[r²SCAN+U] Ni0.5Mn0.5MoO4 [P2/c], random alloy: volume per atom = 11 A^3/atom
[r2SCAN] In1 Mg1 Na1 Pb1 Se4 [P2/m]: volume per atom = 24 A^3/atom